Calculated properties

Compound  Symmetry  Theory  Result
frohbergite (FeTe2)  -  LDA  cell volume 120.1 Å³; number of formula units Z 2
orthorhombic Cs2AgF6  Cmcm  GGA-PBEsol  unit cell volume 684.0 Å³; number of formula units Z 4
Rb2HgO2  I4/mmm  r²SCAN  cell volume 243.7 Å³; number of atoms in the cell 10
monoclinic Fe3Ni2  C2/m  SevenNet-0 (machine-learned potential)  cell volume V (Z = 2) 113.5 Å³
trigonal Zn3SiGe2C3S3  P31c  r²SCAN  cell volume (24 atoms) 353.4 Å³
tetragonal HfTiO4  P-4m2  CHGNet 0.3.0 (machine-learned potential)  unit-cell volume (6 atoms) 65.05 Å³
monoclinic Hf2Zr3O10  C2/m  r²SCAN  cell volume V 325.5 Å³; number of formula units Z 2
PdCu4Sn  F-43m  HSEsol  unit cell volume 322.7 Å³; number of formula units Z 4